Calculated properties

PBEsol+DMFT gives the (100) face of BaMnN$_3$ (Cmcm) (thickness t = 4.2 Å) a Sommerfeld coefficient γ of 24.325 mJ/(mol K²).
PET-OMAD-S (machine-learned potential) gives VGeSi (I4mm) a softest optical mode frequency at q = 0 (negative if unstable) of 219.3 cm-1, an average linear thermal expansion coefficient at room temperature of 10.07 ×10⁻⁶ K⁻¹, an α$_{⊥c}$(300 K) of 9.014 ×10⁻⁶ K⁻¹, a linear thermal expansion coefficient parallel to the c axis at room temperature of 12.19 ×10⁻⁶ K⁻¹, a Gruneisen gamma at room temperature of 1.730 and an isobaric heat capacity C$_p$ at room temperature of 67.59 J/(mol K).
r2SCAN+rVV10 gives Mg$_4$Te$_3$S (Pmm2) a constant-volume heat capacity at 50 K of 64.0 J/(mol K), a constant-volume heat capacity at 100 K of 118.4 J/(mol K), a constant-volume heat capacity at 200 K of 168.8 J/(mol K), a constant-volume heat capacity at 298 K of 184.8 J/(mol K), a constant-volume heat capacity at 600 K of 196.0 J/(mol K) and a constant-volume heat capacity at 1000 K of 198.4 J/(mol K).
DFT (r2SCAN) predicts that Ba$_3$S$_2$Se (P-3m1) has a softest optical mode frequency at q = 0 (negative if unstable) of 62.08 cm-1, an average linear thermal expansion coefficient at room temperature of 12.93 ×10⁻⁶ K⁻¹, an α$_{⊥c}$(300 K) of 12.96 ×10⁻⁶ K⁻¹, a linear thermal expansion coefficient parallel to the c axis at room temperature of 12.87 ×10⁻⁶ K⁻¹, a Gruneisen gamma at room temperature of 1.411 and an isobaric heat capacity C$_p$ at room temperature of 147.48 J/(mol K).
DFT (r2SCAN) gives Mg$_2$Pt$_9$Ge (P4/mmm) a ΔE$_{hull}$ of 27 meV/atom, an atomisation energy per atom of 5.37 eV/atom, a density of states at the Fermi level of 0.73 per eV per atom, a band-structure Sommerfeld coefficient γ$_{band}$ of 20.6 mJ/(mol K²), a density of 17.15 g/cm3 and a DFT+SOC formation energy of -0.474 eV/atom.
PBEsol+DMFT gives MgY$_2$Co$_2$ (Immm) (under 1.5 GPa pressure) a Sommerfeld coefficient γ of 8.910 mJ/(mol K²).
PBEsol+DMFT gives HfNb$_2$Sn (P2$_1$/m) a Sommerfeld coefficient γ of 8.948 mJ/(mol K²).
DFT (r2SCAN) predicts that YCoSb (Pnma) has a ΔE$_{hull}$ of 235 meV/atom, an atomisation energy per atom of 4.50 eV/atom, a density of states at the Fermi level of 0.10 per eV per atom, a band-structure Sommerfeld coefficient γ$_{band}$ of 0.72 mJ/(mol K²), a density of 7.38 g/cm3 and a DFT+SOC formation energy of -0.697 eV/atom.